Calculated properties

Formula & Space group & Theory & Result \\
\hline
C4H11BBrF4N & P21/m, No. 11 & r2SCAN+rVV10 & hole mass (along b) 1.2 m_e \\
ZrSn2O6 & P-31m, No. 162 & r²SCAN & hole mass (in the ab plane) 7.9 m_e; hole mass (along c) 1.0 m_e \\
LiNi2O4 & Imma, No. 74 & r2SCAN+U & hole mass (along c) 1.4 m_e; hole mass (along b) 2.5 m_e; hole mass (along a) 3.4 m_e \\
C5H12AlN & P21/c, No. 14 & r2SCAN+rVV10 & hole mass (at 10° from the normal to the ab plane) 1.1 m_e; hole mass (at 10° from a) 3.1 m_e; hole mass (along b) 4.1 m_e \\
HgC4N2H4Br2 & Imma, No. 74 & r2SCAN+rVV10 & hole mass (along b) 0.39 m_e; hole mass (along a) 1.8 m_e \\
PbV2Cl6 & P-31m, No. 162 & r2SCAN+U+rVV10 & hole mass (in the ab plane) 6.2 m_e; hole mass (along c) 2.3 m_e \\
YBrF2 & R-3m, No. 166 & r2SCAN+rVV10 & hole mass (in the ab plane) 1.5 m_e \\
K2ThMo3O12 & C2/c & r²SCAN & hole mass (along c) 5.1 m_e; hole mass (along b) 11 m_e \\